| formula | space group | theory | energy above hull (E_hull) [meV atom⁻¹] | atomisation energy per atom [eV per atom] | ρ_calc [g/cm³] |
|---|---|---|---|---|---|
| PdSi2Y3 | Pnma, orthorhombic | r²SCAN | 6 | 5.20 | 5.18 |